Calculated properties

NdAg3Te3 (space group R-3) | HSE06 with independent particles, at long wavelengths | Δn(ω→0) (IPA on HSE06 bands): 0.084 | static refractive index (HSE06, independent-particle approximation): 3.02